Calculated properties

Within r2SCAN+rVV10, triclinic YReNSeF2 in P-1, triclinic is found to have a formation energy of -2.32 eV/atom.
the orthorhombic BaHg2O3(110) surface in Immm, orthorhombic was studied in r²SCAN, where its surface energy equals 0.08 J/m2.
orthorhombic BaAl2O3(TeO3) in P212121, orthorhombic was studied in r²SCAN, where its magnetic moment equals 0.00 μB/atom.
SrMgAu5 in I-4m2 was studied in r²SCAN, where its states at the Fermi level per eV per atom of its element (Sr 4d) equals 0.44 and its states at the Fermi level per eV per atom of its element (Au 5d) equals 0.079.